## Nd3Te4 [I-43d]
r2SCAN+D4 results
lattice parameter along the a axis: 9.520 Å
experimental value: a = 9.43 Å (Th3P4 type)

## Ca4N2BrF [R-3m]
DFT-r2SCAN results
bulk modulus K: 67 GPa

## HgAs<sub>2</sub>O<sub>6</sub> [P-31m], p-type transport
HSE06+SOC results
maximum S²σ/τ at room temperature: 60 ×10¹⁰ W/(m K² s)
maximum S²σ/τ at 600 K: 100 ×10¹⁰ W/(m K² s)
maximum S²σ/τ at 900 K: 130 ×10¹⁰ W/(m K² s)

## Ag<sub>2</sub>MgSiSe<sub>3</sub>S [Cm], Se-on-S antisite defect (Se<sub>S</sub>), in the growth regime where the defect forms most readily
r2SCAN with HSE06 band edges results
remark: Its formation energy is below zero at every Fermi level, so either the crystal takes up this defect in bulk, or a competing phase that would limit it isn't listed
formation energy at the VBM for charge state 0: -0.13 eV

## TiSbTe<sub>4</sub> [C2/m]
r2SCAN+rVV10 results
mean atomic volume: 30.1 Å^3/atom

## NaIH<sub>6</sub> [R-3m]
DFT-PBEsol results
remark: doubtful
lattice parameter along the a axis: 5.923 Å
c-axis lattice parameter: 14.70 Å

## hexagonal diamond silicon, substitutional B dopant (B<sub>Si</sub>)
DD-RSH-CAM results
trap level E<sub>t</sub> − E<sub>v</sub> (0/−): 0.04 eV
trap depth E<sub>c</sub> − E<sub>t</sub> (0/−): 0.87 eV
experimental value: Si (Fd-3m): defect level above the valence band = 0.045 eV (for B, shallow acceptor); Si (diamond, Fd-3m): defect level above the valence band = 0.045 eV (for B, acceptor)

## AgTcO4F [P-1]
r2SCAN+rVV10 results
E_above_hull: 95 meV/atom
E<sub>coh</sub>: 4.37 eV/atom
density ρ: 5.15 g/cm^3

## Sm<sub>3</sub>SbO<sub>3</sub> [C2/m], for T = 600 K
DFT-r2SCAN results
frequency at 50% cumulative lattice thermal conductivity for 100 nm grains: 54 cm^-1
frequency at 90% cumulative lattice thermal conductivity for 100 nm grains: 157 cm^-1

## Nb<sub>5</sub>Si<sub>4</sub> [P6<sub>3</sub>/mcm]
DFT-r2SCAN results
nearest-neighbour Nb–Si distance: 2.50 Å
closest Nb–Nb contact distance: 2.66 Å

## europium oxybromide [P4/nmm], +1.6% [001] uniaxial strain
rev-vdW-DF2+SOC results
calculated electronic band gap: 0.00 eV

## tetragonal PbTiO<sub>3</sub>(100) with a cubic MgS(100) overlayer
r2SCAN+rVV10 results
ideal work of separation: 0.69 J/m^2
shortest distance across the interface: 2.09 Å
interfacial dipole shift: 0.48 eV

## tetragonal ZnF<sub>2</sub>(100) on top of cubic Si(100), lattice match 2
r2SCAN+rVV10 with HSE06 band edges results
band offset VBM(ZnF<sub>2</sub>) − VBM(Si): -4.88 eV
band offset CBM(ZnF<sub>2</sub>) − CBM(Si): 0.157 eV

## Ni2Pt7 [P-31m], (0001) surface, ending in 3 Pt over Ni2Pt
DFT-r2SCAN results
surface energy per unit area: 1.31 J/m^2

## amorphous Zn54Ga46 oxide
r2SCAN+rVV10 results
remark: a learned potential made the glass; this method failed its lab check; its conductivities tend to be low
thermal conductivity at 100 K from Allen-Feldman theory: 0.465 W/m·K
thermal conductivity at 150 K from Allen-Feldman theory: 0.594 W/m·K
thermal conductivity at 200 K from Allen-Feldman theory: 0.677 W/m·K
thermal conductivity at 250 K from Allen-Feldman theory: 0.733 W/m·K
thermal conductivity at 400 K from Allen-Feldman theory: 0.819 W/m·K
thermal conductivity at 500 K from Allen-Feldman theory: 0.845 W/m·K

## RbP7 [Pbcm]
DFT-HSE06 results
calculated electronic band gap: 1.90 eV

## Y<sub>3</sub>ReC<sub>3</sub> [Cmcm]
r2SCAN+rVV10 results
shear modulus μ: 75 GPa
Young's modulus of elasticity: 189 GPa

## Hf<sub>4</sub>ZrZn [P4/mmm]
DFT-r2SCAN results
reflectance at a wavelength of 450 nm: 50 %
reflectance at a wavelength of 550 nm: 52 %
reflectance at a wavelength of 633 nm: 53 %
reflectance at a wavelength of 650 nm: 54 %

## BaLaAs<sub>2</sub>S<sub>6</sub> [P2<sub>1</sub>/c]
r2SCAN+rVV10 results
pressure coefficient of the band gap dE_g/dP: -140 meV/GPa
calculated ∂E<sub>g</sub>/∂(ln V): 4.57 eV
calculated logarithmic volume derivative of the minimum direct bandgap: 2.22 eV
bulk modulus of elasticity: 32.7 GPa

## wurtzite aluminum nitride, pair made of a N vacancy and a S-on-N substitution (V<sub>N</sub>–S<sub>N</sub>)
PBE0 results
trap level E<sub>t</sub> − E<sub>v</sub> (3+/2+): 0.80 eV
trap level E<sub>t</sub> − E<sub>v</sub> (2+/+): 3.78 eV
trap level E<sub>t</sub> − E<sub>v</sub> (+/0): 4.43 eV
trap level E<sub>t</sub> − E<sub>v</sub> (0/−): 5.23 eV
trap level E<sub>t</sub> − E<sub>v</sub> (−/2−): 5.74 eV

## ZrSn [Pnma]
DFT-r2SCAN results
Zr 4d contribution to N(E<sub>F</sub>) in states per eV per Zr atom: 0.34
Sn 5s contribution to N(E<sub>F</sub>) in states per eV per Sn atom: 0.004
Sn 5p contribution to N(E<sub>F</sub>) in states per eV per Sn atom: 0.045

## Sc<sub>8</sub>P<sub>3</sub>Te<sub>4</sub>Se [R-3m]
DFT-r2SCAN results
per-atom electron population of the occupied Te(5p) states: 4.7
centre of gravity of the occupied Te 5p states with respect to the Fermi energy: -3.88 eV
per-atom electron population of the occupied Se(4p) states: 4.7
centre of gravity of the occupied Se 4p states with respect to the Fermi energy: -5.07 eV

## ThHg<sub>2</sub> (10-13) [P6<sub>3</sub>/mmc]
r2SCAN+rVV10 results
vacuum work function: 3.58 eV

## K4IBrCl2F4 [Amm2]
DFT-PBEsol results
lowest zone-centre optic mode frequency (negative when imaginary): 34.06 cm^-1
direction-averaged optical dielectric constant: 2.729
polarization-averaged long-wavelength refractive index: 1.652

## monoclinic Sc<sub>2</sub>Si<sub>2</sub>O<sub>7</sub>(110) with a cubic Ir(110) overlayer
r2SCAN+rVV10 results
shortest distance across the interface: 2.11 Å
interfacial dipole shift: 0.551 eV

## Cd<sub>2</sub>SnCl<sub>8</sub> [I-42m]
r2SCAN+SOC results
valence-band spin-orbit splitting Δ<sub>SO</sub>: 0.092 eV
valence-band spin splitting: 0.00 meV
conduction band spin-splitting energy: 0.00 meV

## CuCoTe2 [P-3m1]
DFT-r2SCAN results
highest magnetic moment on any atom: 1.16 Bohr magnetons
magnetization: 0.00 T
absolute value of the spin polarization at E<sub>F</sub>: 0.00 %
energy gain of the FM state over the most stable alternative spin configuration: -17.6 meV per magnetic atom

## pyrite-type magnesium ditelluride (100) [Pa-3]
r2SCAN+rVV10 results
surface energy per unit area: 0.41 J/m^2

## Ag<sub>2</sub>SiSe<sub>3</sub> [P2<sub>1</sub>/c]
DFT-PBEsol results
remark: without LO-TO splitting
top zone-centre optical mode: 446 cm^-1

## CrMoP<sub>2</sub> [P-6m2], P-6m2 ordering, 12% unlike pairs
DFT-PBEsol results
calculated electronic band gap: 0.00 eV

## NdP<sub>5</sub> (110) [P2<sub>1</sub>/m], outermost layer half a layer of P, subsurface P and P, from the bulk band edges
DFT-HSE06 results
remark: 4f levels left out
surface ionization potential (IP): 5.16 eV

## Ag14SnGe [Amm2]
DFT-r2SCAN results
ρλ product along the least favorable axis: 15.2 ×10⁻¹⁶ Ω m²